First-principles data

| Crystal | Space group | System | Functional | Margin from the conduction edge up to the lowest empty d level by G0W0 from HSE06 [eV] |
|---|---|---|---|---|
| Mg4VO5 | I4/mmm | start: HSE06 | spin-polarised G0W0 from HSE06 | 1.12 |